Computed values

At the GGA-PBE level, C15 ZrW₂ shows a volume of the unit cell of 448.8 Å³, a number of atoms in the cell of 24 and a volume per atom of 18.70 Å³. According to r2SCAN+U, Bi2MgCo2O8 [C2/m] has a unit cell volume (Z = 2) of 322.1 Å³. According to r²SCAN, Mg₆PtBi₂ [P6̄2m] has a unit-cell volume of 206.6 Å³ and a number of formula units Z of 1. According to HSE, ScInZnSe3 [Cmcm] has a volume of the conventional unit cell (24 atoms) of 604.8 Å³.